Crystal; Symmetry; Case; Theory; Remark; Result; experiment
cubic MnKRb2H6; Fm-3m; -; r2SCAN meta-GGA; -; "mean net atomic charge of Rb from Bader analysis 0.79 e; mean net atomic charge of K from Bader analysis 0.79 e; mean net atomic charge of Mn from Bader analysis 1.00 e; mean net atomic charge of H from Bader analysis -0.56 e"; -
hexagonal BeO; P63/m; pressurized to 6 GPa; GGA-PBEsol; -; "frequency of the lowest Γ-point optical mode (negative values denote imaginary frequencies) 232.6 cm⁻¹; direction-averaged lattice contribution to the thermal conductivity at room temperature 102.2 W/mK; phonon thermal conductivity κph in the plane normal to c at room temperature 66.43 W/mK; κL,c(300 K) 173.6 W/mK; lattice thermal conductivity (κxx + κyy + κzz)/3 at room temperature with one isotope per element 102.5 W/mK"; "BeO (P63mc) at ambient pressure: thermal conductivity = 272 W/(m K) (300 K, 99.5% BeO); BeO (bromellite, P63mc) at ambient pressure: thermal conductivity = 370 W/(m K) (in the basal plane); BeO (wurtzite, P63mc) at ambient pressure: thermal conductivity = 250 W/(m K) (ceramic)"
orthorhombic AuC2N3; Cmcm; -; r²SCAN+D3(BJ); -; ΔEf 0.39 eV/atom; -
amorphous Ti35Si33Nb32 oxide; -; -; r²SCAN+rVV10; a learned potential made the glass; "harmonic heat capacity at 100 K 0.233 kJ/(kg K); harmonic heat capacity at 150 K 0.358 kJ/(kg K); harmonic heat capacity at 200 K 0.458 kJ/(kg K); harmonic heat capacity at 250 K 0.536 kJ/(kg K); harmonic heat capacity at room temperature 0.598 kJ/(kg K); harmonic heat capacity at 400 K 0.684 kJ/(kg K)"; -